DFT results

compound  space group  functional  result
trigonal PbMg₅S₆  #156  GGA-PBEsol  unit cell volume (Z = 1) 289.8 Å³
ε-Ti2N  P42/mnm  GGA-PBEsol  volume of the unit cell (6 atoms) 72.18 Å³
monoclinic Sr₃Au₂SnPb₃  #8  GGA-PBEsol  unit cell volume (18 atoms) 526.5 Å³; volume per atom 29.25 Å³
monoclinic K₂W₂O₇  #14  r²SCAN  volume of the conventional unit cell (22 atoms) 320.5 Å³
monoclinic VSI  #11  r²SCAN+rVV10  unit cell volume 152.9 Å³; number of formula units Z 2
TaAl  R-3m  GGA-PBE  cell volume (hexagonal axes) 104.0 Å³; number of atoms in the cell 6
monoclinic Ba₂Au₆Tl₅In  #6  GGA-PBEsol  unit cell volume (14 atoms) 349.7 Å³
tetragonal Ti₃Co₅  #123  EAM (force field)  conventional cell volume (8 atoms) 106.4 Å³; volume per atom 13.30 Å³